Simulation summary

Ga₄Ir₂Ru (#139) | DFT (r2SCAN) | G: 85.4 GPa | Young's modulus E: 224 GPa | Poisson ratio: 0.31 | density: 12 g/cm^3 | B: 197 GPa | universal anisotropy index A^U: 0.06
stannite Cu₂GeS₄Zn (#121) | DFT (r2SCAN) | G: 37.1 GPa | Young's modulus E: 97.0 GPa | Poisson ratio: 0.31 | density: 4.41 g/cm^3 | B: 83.4 GPa | universal anisotropy index A^U: 0.84; vs measured: density 4.354 g/cm³ (stannite, 300 K, X-ray)
Cs2CaSiTe4 (I-42m) | r²SCAN+rVV10 | G: 7 GPa | Young's modulus E: 18 GPa
Al₂BeN₄Si (#121) | DFT (r2SCAN) | G: 149 GPa | Young's modulus E: 365 GPa
Ni2Ge (Pnma) | DFT (r2SCAN) | G: 48 GPa | Young's modulus E: 133 GPa
As₃CdGa₃S₂Zn (#31) | DFT (r2SCAN) | G: 36 GPa | Young's modulus E: 93 GPa
ordered SiTe₀.₅S₀.₅ (#1) | r²SCAN+rVV10 | G: 18 GPa | Young's modulus E: 44 GPa
AuGaRh₂ (#123) | DFT (r2SCAN) | G: 69.2 GPa | Young's modulus E: 186 GPa | Poisson ratio: 0.34 | density: 13.4 g/cm^3 | B: 198 GPa | universal anisotropy index A^U: 0.54